DFT (r2SCAN) gives CaIrF6 (space group R-3, No. 148) a hole effective density of states (Nv) at 300 K of 1.7e+21 per cm³, a spacing between the uppermost valence band and the next one of like spin of 0.00 eV and a splitting between the highest spin-up and highest spin-down valence states of 0.30 eV.

DFT (r2SCAN) gives KRuIrO6 (space group P312, No. 149) a hole effective density of states (Nv) at 300 K of 5.4e+19 per cm³, a spacing between the uppermost valence band and the next one of like spin of 0.50 eV and a splitting between the highest spin-up and highest spin-down valence states of 0.04 eV.

r2SCAN+U predicts that BaFePuO6 (space group P-31c) has a hole effective density of states (Nv) at 300 K of 2.2e+20 per cm³, a spacing between the uppermost valence band and the next one of like spin of 0.00 eV and a splitting between the highest spin-up and highest spin-down valence states of 0.32 eV.

DFT (r2SCAN) predicts that NaEu(SO4)2 (space group P21/m) has a hole effective density of states (Nv) at 300 K of 6.1e+20 per cm³, a spacing between the uppermost valence band and the next one of like spin of 0.00 eV and a splitting between the highest spin-up and highest spin-down valence states of 0.07 eV.

r2SCAN+U gives ZnTiV(PO4)3 (space group Cc, No. 9) a hole effective density of states (Nv) at 300 K of 2.4e+20 per cm³, a spacing between the uppermost valence band and the next one of like spin of 0.02 eV and a splitting between the highest spin-up and highest spin-down valence states of 1.89 eV.

DFT (r2SCAN) predicts that BaEu(CN2)Br2 (space group Cm, No. 8) has a hole effective density of states (Nv) at 300 K of 1.5e+21 per cm³ and a spacing between the uppermost valence band and the next one of like spin of 0.01 eV.

r2SCAN+U gives Ca2MnGeO6 (space group P21/c, No. 14) a hole effective density of states (Nv) at 300 K of 4.1e+20 per cm³, a spacing between the uppermost valence band and the next one of like spin of 0.00 eV and a splitting between the highest spin-up and highest spin-down valence states of 0.03 eV.

r2SCAN+U gives Li4NiSeO6 (space group C2, No. 5) a hole effective density of states (Nv) at 300 K of 3.6e+20 per cm³, a spacing between the uppermost valence band and the next one of like spin of 0.04 eV and a splitting between the highest spin-up and highest spin-down valence states of 0.51 eV.

DFT (r2SCAN) gives K2CuF4 (potassium tetrafluorocuprate(II)) (space group Cmce, No. 64) a hole effective density of states (Nv) at 300 K of 1.2e+21 per cm³, a spacing between the uppermost valence band and the next one of like spin of 0.11 eV and a splitting between the highest spin-up and highest spin-down valence states of 0.26 eV.

r2SCAN+rVV10 gives C12H16CuN2O8 (space group P-1) a hole effective density of states (Nv) at 300 K of 6e+20 per cm³, a spacing between the uppermost valence band and the next one of like spin of 0.81 eV and a splitting between the highest spin-up and highest spin-down valence states of 0.19 eV.

r2SCAN+U predicts that Mn3Fe(PO4)4 (space group Pm, No. 6) has a hole effective density of states (Nv) at 300 K of 1.7e+20 per cm³, a spacing between the uppermost valence band and the next one of like spin of 0.13 eV and a splitting between the highest spin-up and highest spin-down valence states of 0.03 eV.

r2SCAN+rVV10 predicts that Tl3UBr2Cl6 (space group C2/m, No. 12) has a hole effective density of states (Nv) at 300 K of 8.6e+19 per cm³, a spacing between the uppermost valence band and the next one of like spin of 0.23 eV and a splitting between the highest spin-up and highest spin-down valence states of 0.01 eV.

r2SCAN+rVV10 predicts that CsNpTe2 (space group P63/mmc, No. 194) has a hole effective density of states (Nv) at 300 K of 1e+19 per cm³, a spacing between the uppermost valence band and the next one of like spin of 0.00 eV and a splitting between the highest spin-up and highest spin-down valence states of 1.15 eV.

r2SCAN+U predicts that Cu3Fe4V6O24 (space group P1, No. 1) has a hole effective density of states (Nv) at 300 K of 8.2e+20 per cm³, a spacing between the uppermost valence band and the next one of like spin of 0.09 eV and a splitting between the highest spin-up and highest spin-down valence states of 0.00 eV.

DFT (r2SCAN) predicts that CsPu(PO4)2 (space group P-3, No. 147) has a hole effective density of states (Nv) at 300 K of 6.5e+20 per cm³, a spacing between the uppermost valence band and the next one of like spin of 0.00 eV and a splitting between the highest spin-up and highest spin-down valence states of 0.27 eV.

r2SCAN+rVV10 predicts that α-sodium hydroxide has a hole effective density of states (Nv) at 300 K of 3.2e+20 per cm³ and a ΔE(VB1–VB2) of 0.01 eV.

r2SCAN+rVV10 gives PrBr2 (space group R3m, No. 160) a hole effective density of states (Nv) at 300 K of 6.1e+18 per cm³.

DFT (r2SCAN) gives Sr4Ce3NpN8 (space group R-3m) a hole effective density of states (Nv) at 300 K of 5.6e+20 per cm³, a spacing between the uppermost valence band and the next one of like spin of 0.00 eV and a splitting between the highest spin-up and highest spin-down valence states of 0.97 eV.

r2SCAN+U gives BaFe(SeO4)2 (space group P-1) a hole effective density of states (Nv) at 300 K of 1.2e+21 per cm³, a spacing between the uppermost valence band and the next one of like spin of 2.27 eV and a splitting between the highest spin-up and highest spin-down valence states of 1.36 eV.

r2SCAN+U predicts that Bi25FeO39 (space group R3, No. 146) has a hole effective density of states (Nv) at 300 K of 1.8e+20 per cm³, a spacing between the uppermost valence band and the next one of like spin of 0.00 eV and a splitting between the highest spin-up and highest spin-down valence states of 0.03 eV.

r2SCAN+U gives Fe3F8·2H2O (space group P-1) a hole effective density of states (Nv) at 300 K of 1.2e+21 per cm³, a spacing between the uppermost valence band and the next one of like spin of 2.96 eV and a splitting between the highest spin-up and highest spin-down valence states of 1.56 eV.

r2SCAN+rVV10 predicts that C12H10CoN8 (space group P-1) has a hole effective density of states (Nv) at 300 K of 7.2e+20 per cm³ and a spacing between the uppermost valence band and the next one of like spin of 0.08 eV.

DFT (r2SCAN) gives La2PuO6 (space group Immm, No. 71) a hole effective density of states (Nv) at 300 K of 4.6e+20 per cm³, a spacing between the uppermost valence band and the next one of like spin of 0.24 eV and a splitting between the highest spin-up and highest spin-down valence states of 0.42 eV.

DFT (r2SCAN) predicts that Ce2ThS5 (space group Pnma) has a hole effective density of states (Nv) at 300 K of 5.9e+20 per cm³, a spacing between the uppermost valence band and the next one of like spin of 0.00 eV and a splitting between the highest spin-up and highest spin-down valence states of 1.00 eV.